crystal	symmetry	functional	result
Zr2CoAs4 (zirconium cobalt arsenide)	P-4m2	r2SCAN	cell volume V (7 atoms) 125.6 Å³; volume per atom 17.95 Å³
Ni2SbAs2P	Pm	r2SCAN	cell volume V 100.5 Å³; number of formula units Z 1
intermetallic CdAu2Al	P4/mmm	PBEsol	cell volume V 68.20 Å³; number of atoms in the cell 4; volume per atom 17.05 Å³
Ba2SrSn3O9 (barium strontium tin oxide)	P4/mmm	SevenNet-l3i5+D3(BJ) (machine-learned potential)	cell volume V 212.4 Å³; number of atoms in the cell 15
TaMn3	Fm-3m	r2SCAN	cell volume V (16 atoms) 238.4 Å³
Ba2MgRh	R3m	SG4	cell volume V (hexagonal axes) 456.5 Å³; number of atoms in the cell 12
LiSr8Ti4Os3O24	Pm-3m	r²SCAN+U	cell volume V 483.2 Å³; number of atoms in the cell 40
AgCoRhF6 (silver cobalt rhodium fluoride)	P312	PET-OMat-S (machine-learned potential)	cell volume V 133.1 Å³; number of atoms in the cell 9
intermetallic CoCuAl2	Pmc21	PBEsol	cell volume V 98.55 Å³; number of atoms in the cell 8
intermetallic FeCuSn	Cmcm	r2SCAN	cell volume V (12 atoms) 182.0 Å³
MgCdSe2 (magnesium cadmium selenide)	P-4m2	r²SCAN+rVV10	cell volume V 108.8 Å³; number of formula units Z 1
intermetallic RuNiAl2	P4/mmm	PBEsol	cell volume V (4 atoms) 50.32 Å³
CuCo(PO4)2	P21/m	r²SCAN+U	cell volume V (24 atoms) 285.4 Å³
intermetallic Pd9AgAu2	P-3m1	EAM (force field)	cell volume V 182.9 Å³; number of atoms in the cell 12
BaSr2Au3O6	C2/m	r2SCAN	cell volume V (24 atoms) 502.4 Å³
Ge5S3Te2	C2/m	r2SCAN	cell volume V (20 atoms) 460.4 Å³; volume per atom 23.02 Å³